According to r2SCAN+U, Cr₂O(PO₄) in C2/c has a r2SCAN+U BTE phonon MFP at 50% thermal conductivity accumulation at 300 K of 14.8 nm, a four-phonon scattering fraction for heat-carrying modes at 300 K from the Boltzmann transport equation with r2SCAN+U of 25.0 % and a κL/κL,bulk for 50 nm grains at 300 K (r2SCAN+U) of 66.4 %.